Computed values

Crystal & Space group & Method & Total magnetic moment per formula unit [μB] \\
\hline
In2SnTa2O6 & Cmcm & r²SCAN+rVV10 & 0.00 \\